Computed values

Compound  Symmetry  Method  Largest Al–ligand distance in the first coordination shell [Å]
ScGaAl2N4  Pmm2  DFT (r2SCAN)  1.918